Within r2SCAN meta-GGA, AlPd₂Mg₂ in #71 is found to have a mean Bader atomic volume of magnesium of 6.4 Å^3, a mean Bader atomic volume of palladium of 31.3 Å^3 and a mean Bader atomic volume of aluminum of 11.0 Å^3.